BaPtAsO6 (P312) was studied in r²SCAN (remark: without LO-TO splitting), where its highest Γ-point phonon frequency equals 697 cm⁻¹. Ti2TaCu3 (Pmmm) was studied in PBEsol (remark: without LO-TO splitting), where its highest Γ-point phonon frequency equals 241 cm⁻¹. Within r²SCAN, Ni3Pd3Ga2 (Pmmm) (remark: without LO-TO splitting) is found to have a highest Γ-point phonon frequency of 253 cm⁻¹. Within AM05, BaCuSn3 (I4mm) (remark: without LO-TO splitting) is found to have a highest Γ-point phonon frequency of 183 cm⁻¹. Within r²SCAN, PbFCl-type NdSeF (remark: without LO-TO splitting) is found to have a highest Γ-point phonon frequency of 307 cm⁻¹. NaLiY2F8 (Cmcm) was studied in r²SCAN (remark: has imaginary modes; without LO-TO splitting), where its highest Γ-point phonon frequency equals 555 cm⁻¹. Within r2SCAN+rVV10, palladium sulfite (P2_1/m) (remark: without LO-TO splitting) is found to have a highest Γ-point phonon frequency of 1098 cm⁻¹. Within r²SCAN, EuZn2As2 (P-3m1) (remark: without LO-TO splitting) is found to have a highest Γ-point phonon frequency of 197 cm⁻¹. InAl2GaSb3As (Pm) was studied in PET-OMat-S (machine-learned potential) (remark: without LO-TO splitting), where its highest Γ-point phonon frequency equals 321 cm⁻¹. Within SevenNet-l3i5 (machine-learned potential), Sn4SSe2Te (P4/mmm) (remark: without LO-TO splitting) is found to have a highest Γ-point phonon frequency of 164 cm⁻¹. Within r2SCAN+rVV10, potassium lead chloride (P2_1/c) (remark: without LO-TO splitting) is found to have a highest Γ-point phonon frequency of 221 cm⁻¹. Within r²SCAN, AgAl3As2Se2 (P-4m2) (remark: without LO-TO splitting) is found to have a highest Γ-point phonon frequency of 404 cm⁻¹.